Formula  Symmetry  Functional  Result
Co9LaZr2  No. 166  r²SCAN  electric field gradient V_zz at La 6.99 ×10²¹ V/m²; electric field gradient asymmetry η at the lanthanum nucleus 0.00; magnitude of e²qQ/h at the La site 34.8 MHz; highest-frequency La NQR line 7.46 MHz; electric field gradient V_zz at Zr 3.09 ×10²¹ V/m²; electric field gradient asymmetry η at the zirconium nucleus 0.00
AsSc5Te5  No. 12  r2SCAN+rVV10  electric field gradient V_zz at As 5.63 ×10²¹ V/m²; electric field gradient asymmetry η at the arsenic nucleus 0.27; magnitude of e²qQ/h at the As site 42.3 MHz; highest-frequency As NQR line 21.4 MHz